| Formula | Symmetry | Method | Result |
|---|---|---|---|
| CaAg5Al7 | Imm2 | DFT (r2SCAN) | conventional cell volume (26 atoms) 460.2 Å³ |
| Pt8Bi2Te | P4/mmm, tetragonal | DFT-PBEsol | volume of the conventional unit cell (11 atoms) 198.8 Å³; volume per atom 18.08 Å³ |
| Dion–Jacobson layered perovskite CsLaTa2O7 | - | r2SCAN+rVV10 | unit cell volume (Z = 1) 170.5 Å³ |
| In8Al2N8BiSb | Pm, monoclinic | PET-MAD-S 1.6 (machine-learned potential) | unit cell volume (20 atoms) 354.7 Å³ |